Calculated properties

According to r²SCAN, the (100) facet of tetragonal K2CuCl4·2H2O (P42/mnm) (terminated by 2 Cl over 2 H, from the bulk band edges) has a CBM depth below vacuum of 6.26 eV.
According to r2SCAN+rVV10, the (20-1) facet of monoclinic C6H8ClCuN2 (C2/c) (terminated by half a plane of H over NH, C, C, C, H, CuC, 2 H, HCl, CH, C, N, N, C, CH, HCl, 2 H, CuC, H, C, C, C, NH, 4 H and NH, from the bulk band edges) has a CBM depth below vacuum of 3.62 eV.
Measurements on GaSb (cubic, F-43m) find a surface electron affinity of 4.06 eV (300 K). According to HSE, the (10-10) surface of wurtzite GaSb (P63mc) (ending in GaSb over GaSb, from the bulk band edges) has a CBM depth below vacuum of 3.93 eV.
According to HSE, the (001) facet of tetragonal Be2GeP4Sn (I-4) (terminated by half a plane of BeSn over 2 P, from the bulk band edges) has a CBM depth below vacuum of 3.16 eV.
At the HSE level, the (10-14) facet of rhombohedral lithium hexafluorobismuthate (R-3) (terminated by half a plane of F over half a plane of F and LiBiF2, from the bulk band edges) shows a CBM depth below vacuum of 7.15 eV.
According to HSE, the (0001) facet of hexagonal MoSe16W7 (P-6m2) (terminated by 4 Se over 4 W, from the bulk band edges) has a CBM depth below vacuum of 3.73 eV.
At the r²SCAN level, the (100) facet of zircon-type calcium chromate(VI) (terminated by O over CaCrO2, from the bulk band edges) shows a CBM depth below vacuum of 5.30 eV.
According to r²SCAN, the (101) facet of tetragonal AlMnSi (I4mm) (terminated by half a plane of Si over Mn, from the bulk band edges) has a CBM depth below vacuum of 3.93 eV.
According to HSE, the (001) facet of monoclinic calcium metaniobate (C2/m) (terminated by half a plane of Ca over O, from the bulk band edges) has a CBM depth below vacuum of 1.07 eV.
At the vdW-DF3-opt2 level, the (110) facet of tetragonal PbSe2Sr (P4/mmm) (18.4 Å thick layer) shows a CBM depth below vacuum of 3.30 eV.
According to HSE, the (110) facet of orthorhombic MnO4SiZn (Cmcm) (terminated by half a plane of Mn over 3 O, from the bulk band edges) has a CBM depth below vacuum of 1.74 eV.
According to r²SCAN, the (100) facet of monoclinic Er3LaS6 (P21/m) (terminated by S over Er and S, from the bulk band edges) (remark: 4f levels left out) has a CBM depth below vacuum of 4.00 eV.
According to HSE, the (10-11) facet of rhombohedral Ba3O4Zn (R-3c) (terminated by half a plane of O over Ba, from the bulk band edges) has a CBM depth below vacuum of 1.17 eV.
According to r²SCAN, the (01-12) facet of rhombohedral La3O6Sc (R-3) (terminated by O (out of LaO2) over LaO (out of LaO2) and La, from the bulk band edges) has a CBM depth below vacuum of 1.04 eV.
At the r²SCAN level, the (100) facet of beta-B4Gd2O9 (terminated by half a plane of B over O, from the bulk band edges) shows a CBM depth below vacuum of 1.89 eV.
At the HSE level, the (110) facet of orthorhombic HgSe4Zn3 (Pmn21) (terminated by Se over Zn and Se, from the bulk band edges) shows a CBM depth below vacuum of 4.37 eV.
According to HSE, the (001) surface of PtSnS4 (P2/m) (ending in S over S and PtSn, from the bulk band edges) has a CBM depth below vacuum of 4.78 eV.
At the r²SCAN level, the (001) facet of orthorhombic lithium hydrogen selenite (P212121) (terminated by O over Li, from the bulk band edges) shows a CBM depth below vacuum of 2.02 eV.
According to DFT-LDA, a sheet of MoSeTe (Imm2) (1 layer) has a CBM depth below vacuum of 4.15 eV.
At the WC level, a 2D form of Ge3S4Se8Sn3 shows a CBM depth below vacuum of 5.43 eV.
At the HSE level, the (010) facet of orthorhombic Au2BaS4Sn (C2221) (terminated by Ba over 2 S, from the bulk band edges) shows a CBM depth below vacuum of 2.98 eV.
At the DFT-LDA level, the (001) surface of Sc2InN3 (Cmcm) (9.1 Å film) shows a CBM depth below vacuum of 3.05 eV.
At the HSE level, the (111) facet of orthorhombic CdCu2Se2SiTe2 (Fmm2) (terminated by half a plane of Cd over Se, from the bulk band edges) shows a CBM depth below vacuum of 4.33 eV.
According to HSE, the (111) facet of orthorhombic GaS6Y3 (Cmc21) (terminated by Y over S, from the bulk band edges) has a CBM depth below vacuum of 3.22 eV.
According to r2SCAN+rVV10, the (110) facet of tetragonal Al2Se2Te (I41md) (terminated by half a plane of Se over Al, from the bulk band edges) has a CBM depth below vacuum of 2.86 eV.
At the GGA-PBEsol level, the (110) facet of cubic Cl2KRb (Fm-3m) (10.8 Å thick layer) shows a CBM depth below vacuum of 1.19 eV.
According to HSE, the (011) facet of monoclinic C8H12Cu2O8P2 (P21/c) (terminated by half a plane of H over 3 H, from the bulk band edges) has a CBM depth below vacuum of 3.44 eV.
At the HSE level, the (102) facet of tetragonal AsFMnSr (P4/nmm) (terminated by MnF over As, from the bulk band edges) shows a CBM depth below vacuum of 2.10 eV.
At the HSE level, the (10-12) facet of hexagonal dilithium peroxide (terminated by O over Li, from the bulk band edges) shows a CBM depth below vacuum of 1.83 eV.
According to HSE, the (100) facet of cubic SSe3Zn4 (P-43m) (terminated by half a plane of Zn over SeS, from the bulk band edges) has a CBM depth below vacuum of 3.42 eV.
According to HSE, the (110) facet of tetragonal O4VW (I41md) (terminated by 2 O over VW, from the bulk band edges) has a CBM depth below vacuum of 4.73 eV.
At the HSE level, the (100) surface of K2InCl5·H2O (Pnma) (ending in 2 H over O, Cl and 2 Cl, from the bulk band edges) shows a CBM depth below vacuum of 2.76 eV.